Calculations on Fr2FeSe2 (space group Ibam) with r²SCAN+rVV10 shifted to the HSE06 gap yield a calculated absorption threshold measured from the band-gap energy of 0.27 eV, an absorption threshold for vertical transitions at α = 10 μm⁻¹ of 2.63 eV, a direct absorption coefficient at 589 nm of 0.00 per μm and a theoretical maximum power conversion efficiency of a 0.5 μm thick solar cell from direct absorption of 9.5 %.
Calculations on monoclinic V2CrS6 (space group C2/m) with rVV10 yield an E_f of -0.88 eV/atom.
With DFT (r2SCAN), we obtain for tetragonal ScInN (space group P42/m) a cell volume per atom of 17.9 A^3/atom.
Calculations on tetragonal LaHO (space group P4/nmm) with r²SCAN+rVV10 yield an E_f of -2.43 eV/atom.
Calculations on monoclinic Zr6InGa2N3 (space group C2/m) (keeping the Zr6AlGa2N3 lattice) with DFT (r2SCAN) (remark: without LO-TO splitting) yield a highest-frequency Γ mode without LO–TO splitting of 530 cm^-1.
Calculations on BaNiIrSi2 (space group I-4m2) with DFT (r2SCAN) yield a Ni quadrupolar coupling constant CQ (absolute value) of 2.71 MHz, a maximum nickel nuclear quadrupole resonance (NQR) frequency of 1.35 MHz and a principal component of the electric field gradient at the silicon site of -1.65 ×10²¹ V/m².
Calculations on substitutional zirconium on the titanium site in cubic TiW7 (space group Im-3m) (substitution level 1/4) with hybrid DFT (HSE06) yield an average DOS within approximately ±0.4 eV of the Fermi level of 0.357 states/eV per atom.
With HSE06 + spin-orbit coupling, we obtain for conduction electrons in orthorhombic LiBa2Si3 (space group Fddd) a Seebeck coefficient (1e+18 cm⁻³ doping, 300 K) of -564 μV/K, a Seebeck coefficient (1e+19 cm⁻³ doping, 300 K) of -374 μV/K, a Seebeck coefficient (1e+20 cm⁻³ doping, 300 K) of -190 μV/K and a Seebeck coefficient (1e+21 cm⁻³ doping, 300 K) of -55 μV/K.
With DFT (r2SCAN), we obtain for La2Ni4AlP3 (space group P-4m2) a density of states at the Fermi level of 0.46 per eV per atom.
With DFT (r2SCAN), we obtain for Sc2Rh5InB2 (space group P4/mbm) (remark: metallic, and in good metals electrons carry most of the heat) a K/μ of 2.11, a P-wave velocity VP of 6.05 km s⁻¹, a transverse sound velocity of 3.26 km s⁻¹, a Debye velocity of 3.64 km s⁻¹, a ΘD of 451 K and a theoretical minimum κL of 1.2 W/(m·K).
Calculations on a-Mo55Ni17Co11B17 (at.%) with DFT (r2SCAN) (remark: a learned potential made the glass) yield a harmonic cV at 500 K of 0.333 J/(g K) and a harmonic cV at 600 K of 0.338 J/(g K).
Calculations on tetragonal K2NaIrO4 (space group I-4) with DFT (r2SCAN) yield an electron eff. mass (ab plane) of 1.0 m_0 and an electron m* (∥ c) of 5.0 m_0.
With DFT (r2SCAN), we obtain for cubic NiRhAuSn (space group F-43m) (remark: elastically unstable) a crystallographic density Dx of 12.9 g/cm^3.
Calculations on orthorhombic SrSiOSe2 (space group P212121) with DFT (r2SCAN) yield an E_f of -2.04 eV/atom.
Calculations on substitutional arsenic on the silicon site in rhombohedral BaSiF6 (space group R-3m) with r²SCAN with HSE06 band edges (remark: further charges may be stable) yield an ε(−1/0) − Ev of 5.45 eV, an Ec − ε(−1/0) of 4.71 eV, an ε(−3/−1) − Ev of 8.73 eV and an Ec − ε(−3/−1) of 1.43 eV.
With perturbation theory (r²SCAN), we obtain for monoclinic ordered AgInTe1.5Se0.5 (space group C2) a high-frequency dielectric constant ε∞ used in the AMSET calculation of 9.5.
Calculations on 6H-SrMnO3 with r²SCAN+U yield a hole effective mass mh* in the (001) plane of 1.3 m_0 and a hole effective mass along c of 3.4 m_0.
With r²SCAN+rVV10, we obtain for orthorhombic Sr4N2Cl5 (space group Immm) a dNN(N–N) of 1.34 Å, a first-neighbor distance r(Sr–N) of 2.47 Å and a first-neighbor distance r(Sr–Cl) of 2.91 Å.
Calculations on monoclinic K2Ag3Br8 (space group C2/m) with r²SCAN+rVV10 yield an Ag 4d partial density of states at the Fermi level per eV per Ag atom of 0.55 and a Br 4p partial density of states at the Fermi level per eV per Br atom of 0.56.
Calculations on orthorhombic BaSrAu3 (space group Cmcm) with the Boltzmann equation for a metal (r²SCAN, scaled by Ziman's formula, with PBEsol's spin-orbit correction) yield a resistivity due to phonon scattering at 77 K, calculated with Ziman's formula of 7.71 uOhm cm.
Calculations on rhombohedral KGaSSe (space group R3m) (keeping the TlGaSSe lattice) with r²SCAN+D3(BJ) (remark: without LO-TO splitting) yield a highest-frequency Γ mode without LO–TO splitting of 288 cm^-1.
With r²SCAN+rVV10, we obtain for C9H16N2O7S (space group P21) an energy above hull (E_hull) of 209 meV/atom, an E_coh per atom of 4.46 eV/atom and a crystallographic density Dx of 1.49 g/cm^3.
With DFT (r2SCAN), we obtain for MgZn2-type KAu2 a room-temperature resistivity of 20.6 uOhm cm.
Calculations on tetragonal Sr2IrCu3Ga4 (space group P-4m2) with DFT (PBEsol) yield an average DOS within approximately ±0.4 eV of the Fermi level of 0.481 states/eV per atom.
Calculations on the (001) face of orthorhombic YPd2Cu6Au4 (space group Immm) with the study of adsorption in BEEF-vdW (on RPBE's structures) yield a BEEF-vdW error estimate for E_ads(O) of 0.29 eV, a Bayesian error estimate for the CO adsorption energy (BEEF-vdW) of 0.15 eV and a σ_BEEF-vdW(ΔE_ads(O) − ΔE_ads(CO)) of 0.36 eV.
With DFT (r2SCAN), we obtain for monoclinic SrMgAl (space group C2/m) a shear modulus of elasticity of 18.2 GPa, an elastic modulus (E) of 46.0 GPa, a Poisson coefficient of 0.26, a crystallographic density Dx of 2.65 g/cm^3, a bulk modulus −V(∂P/∂V) of 30.1 GPa and an A^U of 2.4.
With r²SCAN+rVV10, we obtain for monoclinic Gd(C2O4)Cl·3H2O (space group P21/c) a hydrostatic pressure coefficient of the energy gap of -20.0 meV/GPa, a calculated dE_g/d ln V of 0.66 eV, a calculated volume deformation potential of the minimum direct band gap of 0.56 eV, a volume scaling exponent of the magnetic moment of 0.00 and a bulk modulus −V(∂P/∂V) of 33.2 GPa.
With DFT (r2SCAN), we obtain for monoclinic MoNi2Pt6 (space group C2/m) a small-sphere absorption in water over the 400–700 nm range of 9.5 μm²/μm³ and a small-sphere absorption in water over the 700–1350 nm range of 2.2 μm²/μm³.
With hybrid DFT (HSE06), we obtain for Zn2SeS (space group P-4m2) an electron band mass of 0.16 m_0.
Calculations on monoclinic Cu2HfTe3 (space group C2/m) (evaluated at temperature T = 300 K) with DFT (r2SCAN) yield a median group velocity of heat-carrying phonons along the direction of lowest thermal conductivity of 1.2 km s⁻¹ and a median lifetime of phonons carrying heat along the worst-conducting direction of 34 ps.
Calculations on monoclinic LiCo2P3O10 (space group P21/m) with r²SCAN+U yield a max. atomic-sphere spin moment ms of 2.64 μB and an E(best non-AM order) − E(best AM order) of -1.5 meV per magnetic atom.
With HSE06, as a correction to r²SCAN+rVV10, we obtain for the (100) face of monoclinic Ba2PrRuO6 (space group C2/m) (remark: from the mean of two faces 1.0 eV apart; about 1.5 eV more on a face of like energy; 4f levels left out) a surface IP (HSE06) of 4.88 eV and a surface HSE06 electron affinity of 2.52 eV.